trigonal TiAlS₃ [#164] was studied in r2SCAN+rVV10, where its atomic volume equals 19.9 Å³/atom.
Within MACE-MPA-0 (machine-learned potential), YNbAl4 [F-43m] is found to have an atomic volume of 17.8 Å³/atom.
Within r2SCAN, rhombohedral Hg₃MgS₄ [#160] (+3% biaxial strain in the (11-20) plane) is found to have an atomic volume of 26.0 Å³/atom.
trigonal Sn₂GeSe₃ [#156] (-1.6% biaxial strain in the (11-20) plane) was studied in SOGGA11, where its atomic volume equals 23.5 Å³/atom.
orthorhombic AgK₃H₄ [#44] was studied in HSE06, where its atomic volume equals 20.2 Å³/atom.
Within r2SCAN, triclinic CuTa₂O₆ (copper(II) tantalate) [#1] is found to have an atomic volume of 12.1 Å³/atom.
Within r2SCAN, orthorhombic Sr₈SbAs₃ [#38] is found to have an atomic volume of 34.2 Å³/atom.
Within r2SCAN, Li2GeSiSe4 [Pmn21] is found to have an atomic volume of 23.8 Å³/atom.
Within PBEsol, orthorhombic Li₂IrMg [#69] is found to have an atomic volume of 14.3 Å³/atom.
Within r2SCAN, Cs2RbAu3 [P4/mmm] is found to have an atomic volume of 37.4 Å³/atom.
tetragonal CdAs₂ (cadmium diarsenide) [#98] (at 3 GPa) was studied in PET-OMAD-S (machine-learned potential), where its atomic volume equals 23.2 Å³/atom.
cubic NiMgY₄ [#216] was studied in r2SCAN, where its atomic volume equals 26.8 Å³/atom.